{"formula": "IrS₂", "sg": "#62", "xc": "r2SCAN meta-GGA", "maximum phonon frequency [cm^-1]": 478, "average phonon frequency [cm^-1]": 275, "Debye temperature from the mean phonon frequency [K]": 528, "maximum phonon gap [cm^-1]": 39, "ZPE [meV atom⁻¹]": 51.2, "specific heat at constant volume at 298 K [J/g·K]": 0.249}
{"formula": "Ag₂CuSb", "sg": "#123", "xc": "HSE06 hybrid DFT", "computed Eg^SOC [eV]": 0.00}
{"formula": "P-3m1 Mg3Nb6O11(01-12) on I4/mmm Ba2ZrO4(110)", "xc": "r²SCAN+rVV10 with HSE06 band edges", "hole barrier from Mg₃Nb₆O₁₁ into Ba₂ZrO₄ [eV]": 3.33, "electron barrier from Ba₂ZrO₄ into Mg₃Nb₆O₁₁ [eV]": -0.0961}
{"formula": "YZr₃C₂S₂", "sg": "#156", "xc": "r2SCAN meta-GGA", "NN Zr–C separation [angstrom]": 2.32, "NN Y–C separation [angstrom]": 2.47, "NN Zr–S separation [angstrom]": 2.68}